First-principles data

Q: What does DFT (r2SCAN) give for trigonal SiSn in P-3m1?
A: The volume of the unit cell (8 atoms) is 217.1 Å³.

Task: estimate the DFT-PBEsol result for Mn8FeCoZn2 in I4/mmm (remark: not the ground state; doubtful).
Answer: unit cell volume (Z = 2) 265.0 Å³

Task: estimate the revPBE+D3 result for trigonal Bi4GeTe7 in P-3m1.
Answer: unit-cell volume (Z = 1) 378.4 Å³

Q: What does DFT-PBE give for KYMn2O6 in P-6m2?
A: The unit-cell volume (10 atoms) is 119.5 Å³.